First-principles data

r2SCAN meta-GGA predicts that CsBiH [C2/m] has a mean distance from the Bi site to its first shell of neighbours of 1.831 Å.